DFT results

According to r²SCAN+rVV10, AgSBr3 (P-1) has a principal EFG component V$_{zz}$ at the Ag site of 4.78 ×10²¹ V/m², a quadrupole asymmetry parameter for silver of 0.26, a principal EFG component V$_{zz}$ at the S site of -17.8 ×10²¹ V/m², a quadrupole asymmetry parameter for sulfur of 0.75, a S quadrupolar coupling magnitude of 29.9 MHz and a highest-frequency S NQR line of 16.3 MHz.
At the PBEsol+SOC level, Li2AgPb (F-43m) shows a superconducting Tc (mu* = 0.10) of 0.78 K and a superconducting Tc (mu* = 0.16) of 0.22 K.
According to LDA, SrCaY4O8 (F-43m) has a V/N of 15.5 A^3/atom.
According to r2SCAN, Zr$_{2}$CuIn$_{3}$ intermetallic (Cm) has a 4d-projected electron count per Zr site in the occupied bands of 3.2, an occupied Zr 4d band centre relative to E$_{F}$ of -1.85 eV, a 3d-projected electron count per Cu site in the occupied bands of 9.7, an occupied Cu 3d band centre relative to E$_{F}$ of -3.29 eV, a 5s-projected electron count per In site in the occupied bands of 1.0 and an occupied In 5s band centre relative to E$_{F}$ of -6.49 eV.
At the r2SCAN level, Li$_{4}$CoH$_{4}$ (lithium cobalt hydride) (I4/m) shows a V/N of 8.2 A^3/atom.
According to r2SCAN, Ca3Pd2Zn9 (Immm) has a net spin moment of 0.00 μB per atom.
According to r2SCAN, La$_{2}$FeCo$_{3}$Si$_{4}$ (lanthanum iron cobalt silicide) (P$\bar{4}$m2) has a largest magnetic moment from the spin density integrated over an atomic sphere of 1.96 Bohr magnetons.
At the r2SCAN level, Ca2GaTaO6 (P21/m) shows a net spin moment of 0.00 μB per atom.
At the r2SCAN level, SrCa$_{2}$Ag intermetallic (P4mm) shows a V/N of 36.4 A^3/atom.
At the SevenNet-l3i5 (machine-learned potential) level, NaCO3 (R-3c) shows a softest optical mode frequency at q = 0 (negative if unstable) of 90.95 1/cm.
At the r2SCAN level, the (01$\bar{1}$2) surface plane of NiCu intermetallic (R$\bar{3}$m) (terminated by NiCu over NiCu) shows a m$_{loc}$ of the uppermost Ni sites of 0.90 Bohr magnetons.
According to r2SCAN, Cs$_{2}$HAsO$_{4}$·2H$_{2}$O (P2$_{1}$/c) has a one-dimensional rms displacement of Cs atoms at 298 K of 0.168 Å, a one-dimensional rms displacement of H atoms at 298 K of 0.195 Å, a one-dimensional rms displacement of As atoms at 298 K of 0.132 Å and a one-dimensional rms displacement of O atoms at 298 K of 0.179 Å.